## D023 HfAl₃(001) surface, top layer Al, then Hf
r2SCAN results
work function: 4.19 eV

## Sc₃PdNi₂(110) surface (space group P4/mmm), slab thickness = 6.7 Å
PBEsol results
work function: 3.66 eV

## CaNiGa₆(100) surface (space group P4/mmm), top layer 4 Ga, then CaNiGa₂
r2SCAN results
work function: 4.56 eV

## MnPt2Cu (space group P4/mmm), (111) surface, ending in MnPt2Cu over MnPt2Cu
r2SCAN results
work function: 4.97 eV

## epsilon-Cu₃Sn(001) surface (space group Pmmn), top layer Sn, then Cu
r2SCAN results
work function: 4.57 eV

## Nb₆WBi(210) surface (space group Pm3̄)
r2SCAN results
work function: 4.07 eV

## ScRhPtZn(110) surface (space group F4̄3m), slab thickness = 6.6 Å
PBEsol results
work function: 4.27 eV

## YAuSi(112̄0) surface (space group P6̄m2), slab thickness = 6.4 Å
MS1 results
work function: 4.10 eV

## CaNbBi₂O₈(010) surface (space group Cmmm), slab thickness = 3.6 Å
HSE12 results
work function: 5.54 eV

## Sc3In (space group Pm-3m), (111) surface
r2SCAN results
work function: 3.82 eV

## Co₆Al₅Ge(010) surface (space group Cmmm), slab thickness = 12.0 Å
r2SCAN results
remark: doubtful
work function: 4.82 eV

## SrCaNiZn(112̄0) surface (space group R3m), slab thickness = 4.2 Å
r²SCAN+rVV10 results
work function: 2.72 eV

## Ni₃ZnAlGe₅(112) surface (space group Immm), nonmagnetic calculation
r2SCAN results
work function: 4.42 eV

## Sc₂HfIn₃(110) surface (space group P4/mmm), slab thickness = 6.7 Å
r2SCAN results
work function: 3.92 eV

## ErPdTl (space group P-62m), (11-21) surface, ending in Pd over Tl
r2SCAN results
work function: 4.06 eV

## Sr₃Ag₂Al₇(101̄1) surface (space group R3̄m), top layer half a layer of Sr, then Al, Sr and Ag
r2SCAN results
work function: 2.60 eV

## VW2Al (space group Ama2), (011) surface, ending in half a plane of V over W2Al
r2SCAN results
work function: 4.12 eV

## Y5Rh2In4 (space group Pbam), (010) surface, ending in Y over In
r2SCAN results
work function: 3.16 eV

## Y₅RhPd₄(101) surface (space group P4/mmm), slab thickness = 10.1 Å
PBEsol results
work function: 3.61 eV

## Ni3S2 (space group R32), (11-20) surface, ending in Ni over 2 Ni
r2SCAN results
work function: 4.45 eV

## Ru₂Al₃(103) surface (space group I4/mmm), top layer Al, then Ru
r2SCAN results
work function: 4.58 eV

## Hf₂Ta₂C₃(001) surface (space group C2/m)
r2SCAN results
work function: 3.89 eV

## Bi₈Se₃(101̄1) surface (space group R3̄m), top layer Se, then Bi, Bi and Bi
r²SCAN+rVV10 results
work function: 4.41 eV

## Cu₃Al₄(112̄0) surface (space group R3̄m), slab thickness = 5.6 Å
optB88-vdW results
work function: 4.16 eV

## AlB2-type NbB₂(0001) surface, top layer 2 B, then Nb
r2SCAN results
work function: 6.34 eV
experiment: NbB2 (P6/mmm): work function = 3.65 eV (probably effective work function, type uncertain, thermionic emission)

## TiP(101̄1) surface (space group P6₃/mmc), top layer P, then Ti and P
r2SCAN results
work function: 4.43 eV

## LaIr₃Si₇(0001) surface (space group R3̄c), top layer La, then 3 Si
r2SCAN results
work function: 3.27 eV

## Sb₁₆Te₃(0001) surface (space group R3̄m), top layer Te, then Sb
r²SCAN+rVV10 results
work function: 4.40 eV

## FeIr₂Ni₈(110) surface (space group C2/m), slab thickness = 6.8 Å
HISS results
remark: doubtful: the run may have ended in a false, metastable or unconverged electronic or spin state
work function: 4.23 eV

## ErTaIr₆(112) surface (space group P4/mmm)
r2SCAN results
work function: 4.62 eV

## NdNi₄Si(001) surface (space group Cmmm), top layer NdNi₂, then Ni₂Si
r2SCAN results
work function: 3.68 eV

## ZrNb₃C₄(0001) surface (space group R3̄m), top layer half a layer of Zr, then C
r2SCAN results
work function: 3.23 eV